Calculated properties

When the (10-11) surface of dhcp Al (P63/mmc) (7.8 Å film) is calculated with DFT (LDA), the electronic DOS in a window of about ±0.2 eV centered on the Fermi energy is 0.435 states/eV per atom.